Calculated properties

Formula  Symmetry  System  Theory  Remark  Result  experiment
brezinaite (Cr3S4)  C2/m  -  r²SCAN  -  maximum on-site magnetic moment 3.19 μB; net magnetization 0.00 T; energy of the lowest non-ferromagnetic order relative to the ferromagnetic state -11 meV per magnetic atom  ordered moment 2.3 μB (monoclinic, for Cr, neutron diffraction)
Zr3Co2Al5  P4/mbm, #127  -  r²SCAN  -  mean Co spin magnetic moment including the spin polarization it induces 0.18 μB  -
wolframite NiWO4  -  W 4f7/2 photoelectron line  HSE06  -  EB referred to the valence-band maximum (VBM) 32.53 eV  -
La2FeCuC  P4/mmm, #123  -  r²SCAN  -  free-carrier plasma energy without interband screening 2.45 eV; smallest principal Drude plasma energy ħω_p 2.40 eV; ħω of the lowest plasmon 10.97 eV; fraction of incident sunlight absorbed by an opaque specimen 47 %; daylight transmittance of a 10 nm film 27 %; spectral extent of optical hyperbolicity 0.00 eV  -
Ba4HfO6  R-3c  -  r²SCAN  -  compression modulus 84 GPa  -
triclinic CuWO4  -  uniaxially strained by +3% along [001]  PBEsol  -  computed energy band gap 0.00 eV  unstrained CuWO4 (P-1): band gap 2.25 eV
HoFeGe2  P2_1/m, #11  -  r²SCAN  -  main component Vzz of the EFG tensor at Fe 3.10 ×10²¹ V/m²; ηQ(Fe) 0.47  -
TaCuGa2  P4/mmm  (111) surface  RPBE  -  energy of hydrogen adsorption with the revised Perdew–Burke–Ernzerhof (RPBE) functional -0.43 eV; OH adsorption energy using the revised PBE functional of Hammer, Hansen and Nørskov -0.88 eV; relative adsorption energy Ead(H) − Ead(OH) at the RPBE level 0.44 eV  -
Ir4Ag2B3  Amm2  -  r²SCAN  -  interband ε2 at 0.5 eV 31; interband ε2 at 0.75 eV 35; interband ε2 at 1 eV 28; interband ε2 at 1.25 eV 21; interband ε2 at 1.5 eV 17; interband ε2 at 2 eV 14  -
NaSm2US6  R3, #146  -  r2SCAN+rVV10  -  size of the spin moment μS per uranium atom with spin-orbit interaction, neglecting 4f moments 1.13 μB  -
Sr8Ga8O19  Cm, #8  -  r²SCAN  -  V/N 13.6 Å3/atom  -
Mg3Te4O11  P-1, #2  -  r²SCAN  -  Te–O nearest-neighbor distance 1.87 Å; Mg–O nearest-neighbor distance 1.97 Å  -
Hg3SnO2F6  P-3m1, #164  -  r2SCAN+rVV10  -  main component Vzz of the EFG tensor at Sn 0.66 ×10²¹ V/m²; ηQ(Sn) 0.00; main component Vzz of the EFG tensor at O -11.2 ×10²¹ V/m²; ηQ(O) 0.00; magnitude of the O quadrupole coupling constant 6.96 MHz; highest pure quadrupole resonance frequency of oxygen 2.09 MHz  -
TiAl(101) on La2SiO5(−101) (X1 oxyorthosilicate structure)  -  -  r2SCAN+rVV10  this method failed its lab check  ideal work of separation (W_sep) 1.33 J/m2; work of adhesion (capped at twice the metal surface energy) 1.33 J/m2; contact angle (CA) 110 °  -
Fr2AgAmCl6  Fm-3m, #225  -  r2SCAN+rVV10  -  ΔE_hull 0.0 meV/atom; D_calc 5.35 g/cm³; formation enthalpy with spin-orbit coupling -2.074 eV per atom  -
P6_3/mmc Pm(0001) grown on Pnnm RuAs2(101), fit 2  -  -  r2SCAN+rVV10  this method failed a lab check: work of separation  separation work 3.32 J/m2  -
HgMnCl4  R-3m  -  r2SCAN+U+rVV10  -  ΔE_hull 22 meV/atom; D_calc 4.55 g/cm³; formation enthalpy with spin-orbit coupling -1.174 eV per atom  -
monoclinic wolframite ScNbO4  -  Ni substitutional on Sc, substituted fraction x = 1/4  TASK  -  computed energy gap between occupied and unoccupied states 0.467 eV  -
half-Heusler ZrRhBi  -  -  r²SCAN  -  frequency of the most intense IR-active phonon 192 cm^-1; absolute infrared intensity of the most intense band 955 km/mol; infrared intensity sum 976 km/mol; maximum polar-mode LO frequency ωLO 226 cm^-1  -
Y2RhZn2  C2/c, #15  -  r²SCAN  metallic, and in good metals electrons carry most of the heat  B/G 4.23; speed of sound (longitudinal) 3.89 km s⁻¹; transverse speed of sound 1.65 km s⁻¹; Debye sound velocity vD 1.87 km s⁻¹; T_Debye 203 K; κL,min 0.53 W/(m·K)  -
LiSrCeCl6  P-31c, #163  -  r2SCAN+U shifted to the HSE06 gap  -  refractive index for 589 nm light polarised normal to the c axis 1.64; refractive index along the c axis at 589 nm 1.62  -
Sc6RhAu5  Cmmm, #65  -  r²SCAN  -  average QTAIM charge of Sc 1.65 e; average QTAIM charge of Rh -1.60 e; average QTAIM charge of Au -1.66 e  -
Ta6CrMo5  Immm, #71  -  r2SCAN+rVV10  -  formation energy from the elements -0.13 eV per atom  -
NbxTa1−xS2 (x = 0.75)  P6_3/mmc, #194  chemically disordered alloy  r2SCAN+rVV10  -  alloy mixing energy E_mix -2.4 meV/atom; regular-solution interaction parameter -0.038 eV per shared site; net spin magnetization 0.00 μB/atom; D_calc 5.07 g/cm³; deviation from Vegard's law, (V − V_Vegard)/V_Vegard 0.0 %  -
Au5Ge2Sb2  C2/m, #12  -  r²SCAN  -  N(EF) 0.39 per eV per atom  -
BN  F-43m  C on N's site, in the growth that favours it most  r2SCAN with HSE06 band edges  further charges may be stable  formation energy in the +2 charge state with the Fermi level at the valence band maximum 3.21 eV; formation energy in the +1 charge state with the Fermi level at the valence band maximum 2.52 eV; formation energy in the 0 charge state with the Fermi level at the valence band maximum 2.31 eV; formation energy in the -1 charge state with the Fermi level at the valence band maximum 3.63 eV  -
glassy (ZrO2)0.585(TiO2)0.267(HfO2)0.123(Nb2O5)0.026  -  -  r2SCAN with HSE06's shift  a learned potential made the glass  computed optical band gap (Tauc) 4.285 eV; refractive index (633 nm) 2.247  -
HfTi2N4  R-3m, #166  -  r²SCAN  -  formation energy from the elements -1.71 eV per atom  -
P6_3/mmc WSe2(0001) grown on Pbam Ca2SnO4(010)  -  -  r2SCAN+rVV10  -  separation work 0.513 J/m2; shortest nearest-neighbour distance across the interface 3.21 Å; interface dipole potential 0.494 eV  -
LaY2P3  P2_1/m, #11  -  r2SCAN+rVV10  -  D_calc 4.66 g/cm³; decomposition energy ΔEd (compound minus competing phases) 18 meV/atom; crystal binding energy relative to isolated atoms 5.77 eV per atom; electronic density of states at the Fermi level N(EF) 0.06 per eV per atom  -
AgNb3O8  Ibam, #72  interstitial H  r2SCAN with HSE06 band edges  further charges may be stable  unpaired-electron count n_unp at a net charge of +1 0.00; unpaired-electron count n_unp at a net charge of 0 1  -
CaB2C2  I4/mcm, #140  -  HISS  -  HISS-predicted energy gap 1.30 eV; computed difference between the lowest direct and fundamental band gaps (E_dir − Eg) in HISS 0.76 eV  -